Calculated properties

At the r2SCAN+rVV10 with HSE06 band edges level, B$_\text{Si}$ in orthorhombic SiS$_{2}$ [No. 72] (remark: further charges may be stable) shows a transition level above valence band (0/-1) of 1.27 eV and a transition level below conduction band (0/-1) of 2.57 eV.
According to r2SCAN with HSE06 band edges, Nb$_\text{W}$ in cubic HfW$_{2}$O$_{8}$ (site 4a at 0.85 0.85 0.85) (remark: further charges may be stable) has a transition level above valence band (0/-1) of 1.45 eV and a transition level below conduction band (0/-1) of 3.99 eV.
According to HSE06, V$_\text{O}$ in Ca$_{2}$BiGaO$_{6}$ [No. 14] (site 4e at 0.26 0.7 0.05) (remark: further charges may be stable) has a transition level above valence band (+2/+1) of 1.87 eV, a transition level below conduction band (+2/+1) of 0.88 eV, a transition level above valence band (+1/0) of 1.87 eV and a transition level below conduction band (+1/0) of 0.87 eV.
At the r2SCAN with HSE06 band edges level, Mo$_\text{Mg}$ in wolframite-type MgMoO$_{4}$ shows a transition level above valence band (+3/+2) of 2.33 eV, a transition level below conduction band (+3/+2) of 1.62 eV, a transition level above valence band (+2/+1) of 2.86 eV, a transition level below conduction band (+2/+1) of 1.09 eV, a transition level above valence band (+1/0) of 3.86 eV and a transition level below conduction band (+1/0) of 0.08 eV.
At the HSE06 level, F$_\text{O}$ in o-P$_{2}$O$_{5}$ (site 16b at 0.08 0.31 0.02) shows a transition level above valence band (+1/-1) of 4.53 eV and a transition level below conduction band (+1/-1) of 3.09 eV.
At the HSE06 level, Al_Sn in BaSnF6 (barium hexafluorostannate) [R-3] (remark: further charges may be stable) shows a transition level above valence band (0/-1) of 1.90 eV and a transition level below conduction band (0/-1) of 5.94 eV.
According to HSE06, W on Hf's site next to a vacancy of Zr in HfZrO4 [Pc] (an ordered alloy) (remark: some electrons of W_Hf–v_Zr(-7) may be the host's own; W_Hf–v_Zr(-7) may not be converged; some electrons of W_Hf–v_Zr(-8) may be the host's own; W_Hf–v_Zr(-8) may not be converged; the host may rearrange around W_Hf–v_Zr(-8); a level of W_Hf–v_Zr may be missing) has a transition level above valence band (-7/-8) of 5.57 eV and a transition level below conduction band (-7/-8) of 0.01 eV.
According to HSE06, a Ca$_\text{Al}$-Li$_\text{Al}$ pair in wurtzite AlN (remark: the host may rearrange around Ca_Al–Li_Al(+1)) has a transition level above valence band (+1/0) of 0.60 eV and a transition level below conduction band (+1/0) of 5.00 eV.
At the HSE06 level, La on Sr's site in Sr4SbAsO [I4mm] (site 4b at 0 0.5 0.16) shows a transition level above valence band (+1/0) of 1.73 eV and a transition level below conduction band (+1/0) of 0.01 eV.
At the r2SCAN with HSE06 band edges level, La on Hf's site in monoclinic HfO2 [P21/c] shows a transition level above valence band (0/-1) of 0.79 eV and a transition level below conduction band (0/-1) of 4.90 eV.
According to HSE06, Se$_\text{P}$ in CdIn$_{4}$P$_{4}$Se [No. 160] (site 3a at 0 0 0.05) (remark: further charges may be stable) has a transition level above valence band (+1/0) of 1.25 eV and a transition level below conduction band (+1/0) of 0.00 eV.
At the DD-RSH-CAM level, N$_\text{S}$ in Y$_{2}$ScInS$_{6}$ [No. 146] (site 9b at 0.04 0.68 0.27) shows a transition level above valence band (+1/-1) of 1.43 eV and a transition level below conduction band (+1/-1) of 1.65 eV.
According to HSE06, Zn$_\text{i}$ in fluorite CeO$_{2}$ (remark: further charges may be stable) has a transition level above valence band (+2/+1) of 3.00 eV and a transition level below conduction band (+2/+1) of 0.52 eV.
According to r2SCAN with HSE06 band edges, S$_\text{Br}$ in BiCdS$_{2}$Br [No. 12] has a transition level above valence band (+3/-1) of 0.77 eV and a transition level below conduction band (+3/-1) of 1.81 eV.
According to HSE06, a vanadium atom occupying a Si site in amorphous Si–N (42.9 at.% Si and 57.1 at.% N) (mean over sites) (remark: this method failed its lab check in oxides; a learned potential made the glass) has a transition level above valence band (+1/0) of 0.79 eV, a transition level below conduction band (+1/0) of 3.42 eV, a transition level above valence band (0/-1) of 2.09 eV and a transition level below conduction band (0/-1) of 2.12 eV.
According to PBE0, Ga on Al's site next to a vacancy of O in theta-Al2O3 [C2/m] has a transition level above valence band (0/-1) of 6.72 eV and a transition level above valence band (-1/-2) of 6.79 eV.
According to HSE06, Se$_\text{Mo}$ in MoSeS [No. 164] has a transition level above valence band (0/-1) of 0.65 eV and a transition level below conduction band (0/-1) of 0.65 eV.
According to HSE06, Zn$_\text{Se}$ in ordered Mg$_{0.5}$Zn$_{0.5}$Se [No. 33] (site 4a at 0.07 0.62 0.37) (remark: further charges may be stable) has a transition level above valence band (+2/+1) of 1.64 eV, a transition level below conduction band (+2/+1) of 1.48 eV, a transition level above valence band (+1/0) of 1.99 eV, a transition level below conduction band (+1/0) of 1.13 eV, a transition level above valence band (0/-1) of 2.76 eV and a transition level below conduction band (0/-1) of 0.37 eV.
At the r2SCAN with HSE06 band edges level, Ru$_\text{i}$ in anatase TiO$_{2}$ (remark: further charges may be stable) shows a transition level above valence band (+4/+3) of 1.64 eV and a transition level below conduction band (+4/+3) of 2.00 eV.
According to HSE06, C on O's site in Ba3P6O6N8 [P-3] (remark: further charges may be stable) has a transition level above valence band (+1/0) of 1.52 eV, a transition level below conduction band (+1/0) of 4.50 eV, a transition level above valence band (0/-1) of 2.74 eV, a transition level below conduction band (0/-1) of 3.29 eV, a transition level above valence band (-1/-2) of 3.56 eV and a transition level below conduction band (-1/-2) of 2.46 eV.
According to r2SCAN with HSE06 band edges, Sc on Ta's site in ScTaO4 [Pnc2] has a transition level above valence band (+2/+1) of 0.77 eV, a transition level below conduction band (+2/+1) of 4.47 eV, a transition level above valence band (-1/-2) of 1.36 eV and a transition level below conduction band (-1/-2) of 3.88 eV.
At the PBE0 level, a Li$_\text{Mg}$-V$_\text{Mg}$ pair in periclase (MgO) (remark: the host may rearrange around Li_Mg–v_Mg(+1)) shows a transition level above valence band (+1/0) of 0.65 eV.
According to r2SCAN with HSE06 band edges, Sn$_\text{Ga}$ in LiGaSi$_{2}$O$_{6}$ clinopyroxene [No. 15] (remark: The perfect crystal gains by a distortion that a defect or a carrier set off in another calculation, so it is probably unstable at 0 K, and these numbers are for the undistorted form) has a transition level above valence band (+1/-1) of 5.07 eV and a transition level below conduction band (+1/-1) of 1.45 eV.
At the r2SCAN with HSE06 band edges level, Se vacancy in Zn5SeS4 [I-4m2] shows a transition level above valence band (+2/0) of 1.45 eV, a transition level below conduction band (+2/0) of 1.59 eV, a transition level above valence band (0/-1) of 2.44 eV, a transition level below conduction band (0/-1) of 0.60 eV, a transition level above valence band (-1/-2) of 2.54 eV and a transition level below conduction band (-1/-2) of 0.50 eV.